Simulation summary

[r²SCAN+rVV10] GeVTe4 in No. 36: magnitude of m_s(V) with SOC = 1.62 Bohr magnetons